[rev-vdW-DF2] Nb2Bi2BaO9 (I4/mmm): volume of the unit cell (28 atoms) = 384.7 Å³
[PET-OMat (a learned potential that was trained on PBE), at its own relaxed structure and not DFT's] L12 SnPd3 (Pm-3m): cell volume V (Z = 1) = 65.92 Å³
[DFT (PBEsol)] PbBaH6 (R-3m): conventional cell volume (hexagonal axes) = 315.9 Å³, number of atoms in the cell = 24, volume per atom = 13.16 Å³
[r2SCAN meta-GGA] Zr2TiVN4 (P3m1): unit cell volume (Z = 1) = 84.37 Å³